Calculated properties

trigonal GdGeSbO6 (P312, no. 149) / r²SCAN / ab-plane effective electron mass: 0.39 m_e / c-axis electron effective mass: 0.47 m_e
Fe3Ga2Si3 (P-1) / r²SCAN / electron effective mass m_e* at 16° from a: 3.4 m_e / electron effective mass along a direction 12° from [001]: 5.2 m_e / effective mass of electrons (17° from the normal to the a–c plane): 11 m_e
monoclinic BaTa(PO4)2 (C2/m, no. 12) / r²SCAN / effective mass of electrons along the crystallographic b axis: 3.8 m_e / effective electron mass at 3° to the a* axis: 4.2 m_e / electron effective mass along a direction 3° from [001]: 8.6 m_e
monoclinic C10H16O3 (P21, no. 4) / r2SCAN+rVV10 / effective mass of electrons along the crystallographic b axis: 7.8 m_e / effective mass of electrons normal to the (100) plane: 21 m_e
Ca(SH)2 (P-3m1) / r2SCAN+rVV10 / ab-plane effective electron mass: 0.59 m_e / c-axis electron effective mass: 0.83 m_e
triclinic Fe2CrTi3(PO4)6 (P1, no. 1) / r2SCAN+U / electron effective mass along a direction 9° from [111]: 19 m_e
orthorhombic Cs3Cd2Br3Cl4 (Immm, no. 71) / r2SCAN+rVV10 / effective mass of electrons along the crystallographic b axis: 0.29 m_e / m_e* along a: 0.35 m_e / c-axis electron effective mass: 2.6 m_e
monoclinic CsMnICl6 (C2, no. 5) / r2SCAN+U+rVV10 / effective mass of electrons along the crystallographic b axis: 3.9 m_e / effective electron mass at 2° to the a* axis: 10 m_e / electron effective mass along a direction 2° from [001]: 50 m_e
monoclinic cerium gallium selenide (CeGaSe2) (P21/m, no. 11) / r²SCAN / effective mass of electrons along the crystallographic b axis: 5.7 m_e / electron effective mass along a direction 6° from [001]: 7.8 m_e / effective electron mass at 6° to the a* axis: 23 m_e
hexagonal K3DySi2O7 (P63/mcm, no. 193) / r²SCAN / ab-plane effective electron mass: 0.62 m_e / c-axis electron effective mass: 0.52 m_e
orthorhombic CsPH2 (Imm2, no. 44) / r2SCAN+rVV10 / c-axis electron effective mass: 0.46 m_e / m_e* along a: 0.58 m_e / effective mass of electrons along the crystallographic b axis: 1.2 m_e
monoclinic plutonium tribromide (C2/m, no. 12) / r2SCAN+rVV10 / effective mass of electrons along the crystallographic b axis: 6.5 m_e / c-axis electron effective mass: 7.6 m_e
CsLiSeO3·2H2O (Cm) / r²SCAN / electron effective mass along a direction 4° from [001]: 0.71 m_e / effective mass of electrons along the crystallographic b axis: 1.2 m_e / effective electron mass at 4° to the a* axis: 2.0 m_e
rhombohedral ordered Mg0.5Zn0.5Te (R3m, no. 160) / r2SCAN+rVV10 / ab-plane effective electron mass: 0.13 m_e / c-axis electron effective mass: 0.24 m_e
monoclinic RhBrCl2 (C2/m, no. 12) / r2SCAN+rVV10 / electron effective mass along a direction 13° from [101]: 1.1 m_e / effective mass of electrons along the crystallographic b axis: 2.7 m_e / electron effective mass along a direction 13° from [10−1]: 3.3 m_e
trigonal Nb3SIBr6 (P3m1, no. 156) / r2SCAN+rVV10 / ab-plane effective electron mass: 10 m_e / c-axis electron effective mass: 1.5 m_e
orthorhombic strontium manganite (C2221, no. 20) / r2SCAN+U / c-axis electron effective mass: 2.3 m_e / m_e* along a: 4.2 m_e / effective mass of electrons along the crystallographic b axis: 4.3 m_e
C3H9Br2N (P21/c) / r2SCAN+rVV10 / effective mass of electrons along the crystallographic b axis: 2.2 m_e / effective electron mass at 17° to the a* axis: 3.2 m_e / electron effective mass along a direction 17° from [001]: 5.4 m_e
trigonal barium scandium iridium oxide (BaScIrO6) (P312, no. 149) / r²SCAN / ab-plane effective electron mass: 20 m_e / c-axis electron effective mass: 12 m_e
BeSe2O5 (P-1) / r2SCAN+rVV10 / electron effective mass along a direction 19° from [11−1]: 0.54 m_e / electron effective mass along a direction 17° from [011]: 2.1 m_e / electron effective mass along a direction 16° from [101]: 6.0 m_e
monoclinic LiMoO2(PO4) (P21/c, no. 14) / r²SCAN / electron effective mass m_e* at 6° from a: 4.0 m_e / effective mass of electrons along the crystallographic b axis: 7.2 m_e / effective electron mass at 6° to the ab-plane normal: 29 m_e
triclinic C14H18Cl2N2O2 (P-1, no. 2) / r2SCAN+rVV10 / electron effective mass m_e* at 6° from a: 2.0 m_e / electron effective mass at 3° from the b axis: 4.2 m_e / effective electron mass at 4° to the ab-plane normal: 14 m_e
orthorhombic MgCrSi2O6 (Pbca, no. 61) / r2SCAN+U / c-axis electron effective mass: 14 m_e / m_e* along a: 20 m_e / effective mass of electrons along the crystallographic b axis: 30 m_e
orthorhombic RbV(HPO3)2 (Cmc21, no. 36) / r2SCAN+U / m_e* along a: 1.5 m_e